| crystal | symmetry | functional | remark | result |
|---|---|---|---|---|
| Cs₂Ba(O₂)₂ | I4̄2d | r2SCAN | - | unit cell volume (Z = 4) 641.5 Å³ |
| Sn2Si3Ge3 | Pm | PET-OMat-S (machine-learned potential) | - | conventional cell volume 201.8 Å³; number of formula units Z 1 |
| hexagonal-diamond germanium | - | r2SCAN | - | volume of the unit cell 91.27 Å³; number of atoms in the cell 4 |
| ZrRuI₆ (zirconium ruthenium iodide) | P31m | r²SCAN+rVV10 | - | conventional cell volume (8 atoms) 287.8 Å³ |
| ZrTaCN | R3m | PBEsol | - | conventional cell volume (hexagonal axes, Z = 3) 137.4 Å³ |
| Hf₄InC₂As | P6̄m2 | PBEsol | - | cell volume (8 atoms) 130.6 Å³; volume per atom 16.33 Å³ |
| MgCdGeSe4 | Pnma | r2SCAN | - | conventional cell volume (28 atoms) 701.1 Å³ |
| Pr2TeS2 | P-3m1 | r²SCAN+rVV10 | - | unit cell volume (5 atoms) 147.1 Å³ |
| IrNi₆CuAg₄ intermetallic | Imm2 | PET-OMat-S (machine-learned potential) | - | unit cell volume 322.3 Å³; number of formula units Z 2; volume per atom 13.43 Å³ |
| Ti6NiBi2 | P-62m | HSE06 | - | unit cell volume 162.0 Å³; number of atoms in the cell 9 |
| D023 zirconium trialuminide | - | PBE | - | conventional cell volume 279.2 Å³; number of atoms in the cell 16 |
| LiGe₂As₃ | Imm2 | r2SCAN | - | conventional cell volume (Z = 2) 276.1 Å³ |
| Fe5Ni2ZnSb16 | P2/m | r2SCAN | - | unit cell volume (Z = 1) 512.6 Å³; volume per atom 21.36 Å³ |
| SrPbWO6 | P312 | PBEsol | - | volume of the conventional unit cell 135.6 Å³; number of atoms in the cell 9 |
| MgPd₂Ag intermetallic | Fm3̄m | MS1 | - | cell volume V 250.7 Å³; number of atoms in the cell 16; volume per atom 15.67 Å³ |
| NpGa6 | P4/nbm | PBE | - | unit cell volume 271.5 Å³; number of formula units Z 2 |
| ScHf₅N₄ (scandium hafnium nitride) | C2/m | r²SCAN+rVV10 | - | cell volume V (20 atoms) 275.0 Å³ |
| NaAgNb₆O₁₆ (sodium silver niobium oxide) | C2 | PBEsol | - | cell volume V 589.0 Å³; number of formula units Z 2 |
| Sb4S3 | R-3m | LDA | doubtful: it relaxed to a cell whose proportions differ from the given one's by over 8% | unit-cell volume (hexagonal axes) 521.7 Å³; number of atoms in the cell 21 |
| diarsenic triselenide | C2/m | LDA | - | unit cell volume (20 atoms) 443.9 Å³ |
| Hf4NiGe4 | C2/m | r2SCAN | - | unit-cell volume (Z = 2) 308.5 Å³ |
| Pb₂SnTiO₆ (lead tin titanium oxide) | R3m | SevenNet-l3i5 (machine-learned potential) | - | unit-cell volume (hexagonal axes, 30 atoms) 405.8 Å³ |
| NbPo₂ | P6₃/mmc | r²SCAN+rVV10 | - | volume of the conventional unit cell (6 atoms) 181.0 Å³; volume per atom 30.17 Å³ |
| La₃Pd intermetallic | Cmcm | r2SCAN | - | unit cell volume (Z = 4) 511.5 Å³; volume per atom 31.97 Å³ |
| BaSCl | C2/m | LDA | - | unit cell volume (12 atoms) 322.0 Å³ |
| ordered Sn₀.₅Ge₁.₅C₃ | Imm2 | r2SCAN | - | cell volume V 230.0 Å³; number of atoms in the cell 20 |
| Y₄Sb₂O | I4/mmm | MACE-MPA-0 (machine-learned potential) | - | cell volume 341.0 Å³; number of atoms in the cell 14 |
| LaMnSi₃ (lanthanum manganese silicide) | Fmm2 | LDA | - | unit cell volume (20 atoms) 336.9 Å³; volume per atom 16.84 Å³ |
| AgIBr₅ | P1̄ | r²SCAN+rVV10 | - | volume of the unit cell (14 atoms) 474.9 Å³; volume per atom 33.92 Å³ |
| L10 NiCu | P4/mmm | PET-OMat-S (machine-learned potential) | - | cell volume (2 atoms) 22.37 Å³; volume per atom 11.19 Å³ |
| Sn7Ge3Pb2 | P3m1 | r2SCAN | - | conventional cell volume (12 atoms) 397.5 Å³ |
| Ag2S | Cmcm | r2SCAN | - | unit cell volume 244.6 Å³; number of atoms in the cell 12; volume per atom 20.38 Å³ |